| Crystal | Symmetry | Case | Theory | Remark | Formation enthalpy [eV] |
|---|---|---|---|---|---|
| Hf3GaN | Cmcm | neutral N vacancy, 30-atom cell, from the pure elements | PET-MAD-S 1.6 (machine-learned potential) | - | 4.29 |
| Ni<sub>4</sub>GeSi<sub>3</sub> | P2<sub>1</sub>/m, No. 11 | neutral nickel vacancy defect (Vac<sub>Ni</sub>), 2e (0.01, 0.25, 0.59), Ni-rich environment | r2SCAN | - | 1.80 |
| Ca<sub>3</sub>Cu<sub>2</sub>Mn<sub>2</sub>As<sub>4</sub> | P-3m1, No. 164 | neutral arsenic vacancy defect (Vac<sub>As</sub>) (4-fold site), 33-atom supercell, elemental reference states | PBEsol | - | 3.60 |
| Cs2LiTlCl6 | Fm-3m | neutral Cs vacancy, 30-atom cell, from the pure elements | r2SCAN | - | 6.30 |
| CuTe<sub>2</sub>Se<sub>2</sub> | P-1, No. 2 | neutral hydrogen interstitial defect (H<sub>i</sub>), 30-atom supercell, elemental reference states | LDA | doubtful: it includes the strain energy of another functional's geometry | 0.06 |
| Nb<sub>7</sub>Ir<sub>6</sub> | R-3m, No. 166 | neutral niobium vacancy defect (Vac<sub>Nb</sub>) (8-fold site), 52-atom cell, Ir-rich growth conditions | PET-OMat-S (machine-learned potential) | - | 2.48 |
| BiSb<sub>3</sub>Te<sub>6</sub> | R3m, No. 160 | neutral tellurium vacancy defect (Vac<sub>Te</sub>), lattice site 3a (0 0 0.41), μ_Te at the Te-rich limit | r2SCAN+rVV10 | - | 1.60 |
| ZrPd<sub>2</sub> | I4/mmm, No. 139 | neutral zirconium vacancy defect (Vac<sub>Zr</sub>), 27-atom cell, Pd-rich growth conditions | PBEsol | - | 1.90 |